Calculated properties

Q: What does r2SCAN+rVV10 shifted to the HSE06 gap give for monoclinic KLiScBr₅ (C2/c)?
A: The onset of direct absorption at 1 per μm is 4.43 eV, the computed onset above band gap is 0.13 eV, the onset of direct absorption at 10 per μm is 4.61 eV, the direct absorption at 589 nm is 0.00 per μm and the efficiency of an ideal solar cell 0.5 μm thick by direct absorption is 0.0 %.

Q: What does r2SCAN give for tetragonal ordered Ba₀.₅Sr₀.₅Mg (P4/mmm)?
A: The formation energy is -0.04 eV/atom.

Task: estimate the r2SCAN result for KCdRhF6 (Imma).
Answer: hole mass (along b) 1.6 m_e and hole mass (along a) 45 m_e

Task: estimate the r2SCAN result for IrGa3 (Cmcm).
Answer: states at the Fermi level per eV per atom of its element (Ir 5d) 0.32, states at the Fermi level per eV per atom of its element (Ga 4s) 0.053 and states at the Fermi level per eV per atom of its element (Ga 4p) 0.22